Calculated properties

Compound; Space group; Theory; Result
F6GeK2Mn; R-3; r²SCAN; unit cell volume (hexagonal axes, Z = 3) 464.8 Å³
C11H12N4S2; P-1; r2SCAN+rVV10; "unit cell volume 587.5 Å³; number of formula units Z 2; volume per atom 10.13 Å³"